Computed values

formula	symmetry	theory	result
In2SSe	P-3m1, #164	LDA	volume of the conventional unit cell 215.9 Å³; number of atoms in the cell 8
Ca2NiO6Re	P2_1/c, #14	r2SCAN	volume of the conventional unit cell (Z = 2) 226.8 Å³; volume per atom 11.34 Å³